Y3Ge2(101) (space group #127), slab thickness = 7.3 Å by DFT-HSE06 (remark: doubtful: it includes the strain energy of another functional's geometry) => surface energy σ 1.4 J/m2
Ca2Al2O5 (space group Ima2), (011) surface by DFT-r2SCAN (remark: may be polar) => surface energy σ 1.7 J/m2
UBN (space group Cmcm), (100) surface, 7.1 Å film by DFT-PBEsol => surface energy σ 2.8 J/m2
GaZnBa4N4(131) (space group #65) by r2SCAN+rVV10 => surface energy σ 0.5 J/m2
double perovskite TiNiLa2O6(100) by DFT-r2SCAN => surface energy σ 1.3 J/m2
Rb4Pd2PoSe2S (space group Pmm2), (010) surface by r2SCAN+rVV10 => surface energy σ 0.7 J/m2
AlOsY(101) (space group #74) by DFT-r2SCAN => surface energy σ 1.5 J/m2
ordered Hg0.5Cd0.5O(10-14) (space group #166), top layer O, then HgCd by DFT-r2SCAN => surface energy σ 0.9 J/m2
barium gadolinium niobate double perovskite(100) (space group #87), top layer O, then O and Ba2GdNbO2 by DFT-r2SCAN => surface energy σ 1.1 J/m2
TaBiCaO5(10-1) (space group #4) by DFT-r2SCAN => surface energy σ 0.7 J/m2
Chevrel-phase Mo6SmS8(21-31) by DFT-r2SCAN (remark: perhaps lowered by a distortion) => surface energy σ 0.7 J/m2
Ta2C (tantalum hemicarbide) (space group #186), (0001)-oriented surface by DFT-PBEsol => surface energy σ 2.9 J/m2
full-Heusler MnCo2Sb(210) by DFT-r2SCAN => surface energy σ 1.8 J/m2
smithite (AgAsS2) (space group #15), (001)-oriented surface by DFT-r2SCAN => surface energy σ 0.1 J/m2
KHSe3(001) (space group #2), slab thickness = 12.6 Å by DFT-r2SCAN (remark: doubtful: it includes the strain energy of another functional's geometry) => surface energy σ 0.2 J/m2
Ni2SrGe2(102) (space group #139), non-spin-polarized by DFT-r2SCAN => surface energy σ 1.0 J/m2
rock-salt scandium phosphide(110) (space group #225), top layer a half layer of ScP, then ScP by DFT-r2SCAN => surface energy σ 1.3 J/m2
Mg3Fe2O7 (space group Cmc21), (110) surface, ending in O over Mg and O by r2SCAN+U => surface energy σ 1.4 J/m2
cubic SrTiO3 (space group Pm-3m), (110) surface, ending in half a plane of O over SrTiO by DFT-r2SCAN => surface energy σ 1.3 J/m2
ordered Sr0.25Ca0.75O(110) (space group #221) by DFT-r2SCAN => surface energy σ 1.1 J/m2